DFT results

Within PBEsol, Fe2Se3 (No. 167) is found to have a volume of the unit cell (hexagonal axes) of 467.0 Å³ and a number of atoms in the cell of 30.
Within HSE06, CsI3 (R-3m) is found to have a volume of the unit cell (hexagonal axes) of 607.0 Å³ and a number of formula units Z of 3.
TaWCo3Ni3 (No. 38) was studied in r2SCAN, where its volume of the unit cell (16 atoms) equals 185.0 Å³.
Within HSE06, AgMgBeAlTe4 (I-4) is found to have a volume of the unit cell of 465.0 Å³, a number of formula units Z of 2 and a volume per atom of 29.06 Å³.
Within HSE06, Y4Pt3Ga (Pmm2) is found to have a volume of the unit cell (8 atoms) of 180.3 Å³.
Within PBEsol, CaMgPb2 (P4/mmm) is found to have a volume of the unit cell of 106.8 Å³ and a number of formula units Z of 1.
YAg2 (I4/mmm) was studied in LDA, where its volume of the unit cell (6 atoms) equals 118.5 Å³.
Ce2CI2 (No. 166) was studied in r2SCAN+rVV10, where its volume of the unit cell (hexagonal axes) equals 441.4 Å³ and its number of formula units Z equals 3.